Calculated properties

According to PBEsol+DMFT, N2 Ru1 Ta1 Zr1 [R3m] has an electronic specific heat coefficient of 7.970 mJ/(mol K²). At the PBEsol+DMFT level, N4 Ti1 W1 Zr2 [C2/m] shows an electronic specific heat coefficient of 5.008 mJ/(mol K²). According to r²SCAN, Ni6Zn2CN [P4/mmm] has an energy above the ground-state hull of 50 meV/atom, a cohesive energy of 4.44 eV/atom, a density of states at the Fermi level of 0.55 per eV per atom, a γ_band of 12.9 mJ/(mol K²) and a D_calc of 8.15 g/cm³. At the r2SCAN+rVV10 level, a-As33Se53S14 (remark: a learned potential made the glass) shows a vibrational entropy S_vib at 300 K of 4.92 k_B per atom and a ZPVE of 28.2 meV/atom. At the r²SCAN level, Ga3 Rh1 Si2 Y3 [P-62m] shows an energy above the ground-state hull of 66 meV/atom, a cohesive energy of 4.81 eV/atom, a density of states at the Fermi level of 0.22 per eV per atom, a γ_band of 4.68 mJ/(mol K²) and a D_calc of 6.14 g/cm³. At the r²SCAN level, Ga1 Mg5 Zn1 [P4/mmm] shows an energy above the ground-state hull of 101 meV/atom, a cohesive energy of 1.84 eV/atom, a density of states at the Fermi level of 0.35 per eV per atom, a γ_band of 5.81 mJ/(mol K²) and a D_calc of 2.90 g/cm³. According to PBEsol+DMFT, Ga2 Ta1 Ti4 V1 [I4/mmm] ((001) plane strained biaxially by -1%) has an electronic specific heat coefficient of 59.816 mJ/(mol K²). According to r²SCAN, Ca8 Ni2 Zn1 [Cm] has an energy above the ground-state hull of 107 meV/atom, a cohesive energy of 2.48 eV/atom, a density of states at the Fermi level of 0.75 per eV per atom, a γ_band of 19.4 mJ/(mol K²) and a D_calc of 2.49 g/cm³. At the r²SCAN level, Ge2 Sc1 Y2 [Immm] shows an energy above the ground-state hull of 88 meV/atom, a cohesive energy of 4.88 eV/atom, a density of states at the Fermi level of 0.42 per eV per atom, a γ_band of 5.00 mJ/(mol K²) and a D_calc of 5.27 g/cm³. At the PBEsol+DMFT level, an atomically thin sheet of Pt1 Se8 Sn1 V2 [C2/m] (N = 2 layers) (remark: doubtful: the cells may differ in a second way, such as a distortion that only some of them made, so their differences needn't come from the stated change) shows an electronic specific heat coefficient of 49.54 mJ/(mol K²). According to r²SCAN, ScPd6Zn3 [P21/m] has an energy above the ground-state hull of 45 meV/atom, a cohesive energy of 3.96 eV/atom, a density of states at the Fermi level of 0.26 per eV per atom, a γ_band of 6.2 mJ/(mol K²) and a D_calc of 9.87 g/cm³. At the PBEsol+DMFT level, Ge1 Mg2 Rh4 Zr1 [P4/mmm] shows an electronic specific heat coefficient of 5.480 mJ/(mol K²). According to r²SCAN, Ca1 Cs1 N3 O6 [R3] has a 50 K vibrational entropy of 38 J/(mol K), a 100 K vibrational entropy of 108 J/(mol K), a 200 K vibrational entropy of 216 J/(mol K), a 298 K vibrational entropy of 289 J/(mol K), a 600 K vibrational entropy of 442 J/(mol K) and a 1000 K vibrational entropy of 569 J/(mol K). At the r2SCAN+U+rVV10 level, Ag2 Br6 Cr1 [P-1] shows an energy above the ground-state hull of 25 meV/atom, a density of states at the Fermi level of 0.38 per eV per atom, a γ_band of 8.10 mJ/(mol K²) and a D_calc of 5.18 g/cm³. At the PBEsol+DMFT level, γ-CuTi-type TiAg shows an electronic specific heat coefficient of 1.834 mJ/(mol K²). According to r2SCAN+rVV10, harmonic, at constant volume, ordered Mg0.75Cd0.25S [Cmmm] has a r2SCAN harmonic phonon heat capacity at 298 K of 45.6 J/(mol K). At the r²SCAN level, Mg2 Pd9 Ti1 [P4/mmm] shows an energy above the ground-state hull of 9 meV/atom, a cohesive energy of 4.29 eV/atom, a density of states at the Fermi level of 0.85 per eV per atom, a γ_band of 23.9 mJ/(mol K²) and a D_calc of 9.69 g/cm³. At the PBEsol+DMFT level, MoPtSe2Te2 [P-3m1] shows an electronic specific heat coefficient of 3.144 mJ/(mol K²). At the r²SCAN level, Co1 Eu2 O2 Se2 Zn1 [P3m1] shows an energy above the ground-state hull of 37 meV/atom, a cohesive energy of 4.59 eV/atom, a density of states at the Fermi level of 0.43 per eV per atom, a γ_band of 8.16 mJ/(mol K²) and a D_calc of 6.66 g/cm³. According to r2SCAN+rVV10, NH4Be2(BO3)F2 [R3] has a C_V,m at 50 K of 21 J/(mol K), a C_V,m at 100 K of 60 J/(mol K), a C_V,m at 200 K of 120 J/(mol K), a C_V,m at 298 K of 160 J/(mol K), a C_V,m at 600 K of 228 J/(mol K) and a C_V,m at 1000 K of 268 J/(mol K). According to r2SCAN+DMFT at 600 K with a fixed double counting, Ti4GaC3 [P63/mmc] has a relative DMFT spectral weight of the magnetic ions at the poorer gap edge (taken as 0 for no gap or a gap set by a wide band) of 0.00 % and an electronic heat capacity coefficient by DMFT of 4.40 mJ/(mol K²). According to r²SCAN, Ir1 Sn1 Y1 [Pnma] has an energy above the ground-state hull of 0.0 meV/atom, a cohesive energy of 5.74 eV/atom, a density of states at the Fermi level of 0.47 per eV per atom, a γ_band of 3.36 mJ/(mol K²), a D_calc of 10.43 g/cm³ and an energy of formation including the spin-orbit interaction of -0.898 eV/atom. According to r2SCAN+rVV10, amorphous La50Lu50 oxynitride with 13% N (remark: a learned potential made the glass) has a vibrational entropy S_vib at 300 K of 3.14 k_B per atom and a ZPVE of 51.2 meV/atom. At the PBEsol level, Mg1 Mo1 N2 [P6_3/mmc] (pressure: 3 GPa) shows a min. optical phonon freq. at Γ (imag. as negative) of 125.6 cm-1, a direction-averaged CLTE at 300 K of 5.147 ×10⁻⁶ K⁻¹, a linear thermal expansion coefficient perpendicular to the c axis at 300 K of 4.867 ×10⁻⁶ K⁻¹, a linear thermal expansivity along c at 300 K of 5.706 ×10⁻⁶ K⁻¹, a Grüneisen γ(300 K) of 1.452 and a C_p(300 K) of 67.20 J/(mol K).